Computed values

formula; space group; system; experimental value; method; remark; result
Ga4PAs2Sb; Amm2, No. 38; -; -; GFN1-xTB (tight binding); -; "G_Hill 29.36 GPa; Young's modulus (Voigt–Reuss–Hill average) 75.50 GPa; VRH Poisson's ratio 0.286; Vickers hardness (empirical model) 4.433 GPa; longitudinal acoustic velocity (polycrystalline average) 4.486 km/s; transverse sound velocity vt of the polycrystalline aggregate 2.456 km/s"
B4AsP3; Cm, No. 8; -; -; PET-OMAD-S (machine-learned potential); -; volume 12.1 Å^3/atom
Na3CrF6; P21/c; -; -; r2SCAN+U; -; "Curie temperature 0.56 K; mean-field critical temperature 0.71 K; asymptotic Curie temperature 0.71 K; magnon bandwidth 0.16 meV; spin stiffness D 0.64 meV Å²; exchange stiffness parameter 0.01 pJ/m"
ScZr2Ti2; P4/mbm; -; -; r2SCAN; -; "reflectance (λ = 450 nm) 59 %; reflectance (λ = 550 nm) 60 %; reflectance (λ = 633 nm) 61 %; reflectance (λ = 650 nm) 62 %"
Be2GeSiAs4; I-4; -; -; the study of doping limits (r2SCAN, against HSE06's band edges); -; "CBM energy minus n-type Fermi-level pinning energy -0.02 eV; p-type Fermi level limit above Ev -0.40 eV"
YPd4Si; Cmmm, No. 65; -; -; r2SCAN; -; ρλ along the worst axis 20.9 ×10⁻¹⁶ Ω m²
LuZrN2; R-3m, No. 166; -; -; Eliashberg theory (on r2SCAN's linear response, with PBEsol's spin-orbit correction); -; "Sommerfeld constant from r2SCAN with any spin-orbit coupling correction included 3.37 mJ/(mol K²); r2SCAN superconducting critical temperature from the anisotropic Eliashberg equations with any spin–orbit coupling (SOC) correction applied 2.8 K; electron-phonon interaction constant λ 0.50; superconducting critical temperature Tc from the isotropic Eliashberg equations 2.6 K; r2SCAN pairing gap variation over the Fermi surface, with spin-orbit correction if any 36 %; r2SCAN London penetration depth λL in the clean limit, including any SOC correction 38 nm"
MgLaNi2Ga2; P-3m1, No. 164; +2.4% (0001) biaxial strain; -; TPSS; -; theoretical energy gap 0.00 eV
Y4Hf3O12; P-1, No. 2; -; -; r2SCAN; -; "formation energy relative to the convex hull 10 meV per atom; cohesive energy Ec 7.53 eV/atom; density ρ 7.26 g/cc; formation energy with SOC -3.863 eV/atom"
Ti5Ge; Cmmm, No. 65; -; -; r2SCAN; -; "density ρ 5.11 g/cc; formation energy ΔEcp relative to the most competing phases 56 meV per atom; cohesive energy Ec 4.83 eV/atom; electronic DOS g(EF) 1.15 per eV per atom"
CuZn(110) on top of MgWO4(010) (wolframite structure); -; -; -; r2SCAN+rVV10; -; separation between the metal and substrate slabs 2.38 Å
OsO4; I-42m, No. 121; -; OsO4 (monoclinic, C2/c): density = 4.91 g/cm³; r2SCAN+rVV10; -; "rigidity modulus 11.1 GPa; E 27.1 GPa; Poisson's ratio 0.22; density ρ 5.61 g/cc; bulk modulus B 15.7 GPa; universal elastic anisotropy index 0.54"
La2Pd2SnAs; P-6m2; at 2 GPa; -; r2SCAN; -; "unit-cell parameter a 4.476 Å; c-axis length 8.233 Å; density ρ 7.953 g/cc; mean nearest-neighbor separation 2.799 Å; average Sn-site bond length (3 nearest neighbors) 2.584 Å"
RbMnPuSe3; P21/m; -; -; r2SCAN+rVV10; -; "unsigned on-site spin magnetic moment (Mn, w/ SOC) 4.08 μB; unsigned on-site spin magnetic moment (Pu, w/ SOC) 4.57 μB"
BaBi2O6; P-31m, No. 162; -; -; r2SCAN; -; κL along the highest-κ direction at room temperature (r2SCAN, BTE) 4.95 W/m-K
LiZn(CO3)(OH); Pmn21, No. 31; absolute temperature 300 K; -; r2SCAN; -; median group velocity vg of the heat carriers 2.7 km/s
Ag2ZnSiTe4; I-42m; temperature: 600, bands: hse06, carriers: electrons, doping: 19; -; strained cells' stresses (r2SCAN+rVV10); -; longitudinal modulus used as AMSET input 71 GPa
CsRbTlInO4; P2/m; -; -; PBEsol; -; theoretical energy gap 1.28 eV
Sr3Al3Ge2SbO14; P321; Li on Sr's site, in the growth that favours it most; -; r2SCAN with HSE06 band edges; further charges may be stable; "energy of formation for net charge 0 with the electron chemical potential at the VBM 2.28 eV; energy of formation for net charge -1 with the electron chemical potential at the VBM 3.99 eV"
Ba2SnIn; Cm, No. 8; -; -; LDA; doubtful: it includes the strain energy of another functional's geometry; ΔEf -0.45 eV/atom
cubic perovskite RbUO3; -; -; -; r2SCAN+U; -; "zz component of the Rb electric-field-gradient tensor in its principal axis system 0.00 ×10²¹ V/m²; zz component of the U electric-field-gradient tensor in its principal axis system 0.00 ×10²¹ V/m²; zz component of the O electric-field-gradient tensor in its principal axis system 1.85 ×10²¹ V/m²; O-site field-gradient asymmetry parameter 0.00; O quadrupolar coupling magnitude 1.15 MHz; highest O NQR frequency 0.344 MHz"
hexagonal CdSe(10-10) on BeO(11-20); -; -; -; r2SCAN+rVV10; -; "W_sep 0.27 J m-2; shortest film–substrate distance 2.41 Å; interfacial dipole energy 0.35 eV"
BaSnF4; P4/nmm, No. 129; -; -; GW (G₀W₀@r2SCAN); -; "theoretical minimum vertical gap between the valence and conduction bands 5.94 eV; Z_VBM 0.81; quasiparticle renormalization factor Z at the CBM 0.83; theoretical fundamental gap including spin–orbit effects 5.82 eV; theoretical lowest direct bandgap including spin-orbit interaction 5.92 eV"
BeB4ON4; R3m, No. 160; -; -; HSEsol; -; theoretical energy gap 6.76 eV
Pb5SnS6; C2/m, No. 12; -; -; r2SCAN+rVV10; -; "per-atom electron population of the occupied S(3p) states 4.7; barycentre of the filled part of the S 3p band referenced to the valence band edge Ev -3.12 eV"
AgCrP2S6 (100) surface; P2/c, No. 13; outermost layer S, subsurface 2 S, from the bulk band edges; -; HSE06; -; E_vac − E_VBM 6.57 eV
Y3Ru2Ga4; C2/m, No. 12; -; -; r2SCAN; -; "reflectance (λ = 450 nm) 48 %; reflectance (λ = 550 nm) 50 %; reflectance (λ = 633 nm) 52 %; reflectance (λ = 650 nm) 52 %"
V3WIr4; Cmmm, No. 65; -; -; r2SCAN; metallic, and in good metals electrons carry most of the heat; "bulk/shear modulus ratio 2.12; longitudinal acoustic velocity 5.51 km/s; transverse speed of sound 2.97 km/s; average sound velocity 3.31 km/s; θD 409 K; minimum lattice thermal conductivity 1.1 W/m-K"
CaTa4O11(10-12)/BaZnOS(010) heterojunction; -; -; -; r2SCAN+rVV10 with HSE06 band edges; -; "VBO (film relative to the substrate) -1.60 eV; CBO (film relative to the substrate) -0.0269 eV"
PdAu14Sb; Amm2; -; -; r2SCAN; -; DOS at the Fermi level 0.34 per eV per atom
Ti7Al; Fm-3m; neutral Al-on-Ti antisite (next to 2 Al and 10 Ti), 32-atom cell, Ti-rich; -; r2SCAN; -; ΔEf -0.26 eV
HfNb2C3; P-3m1, No. 164; -; -; linear response in PBEsol; -; electron-phonon interaction constant λ 0.58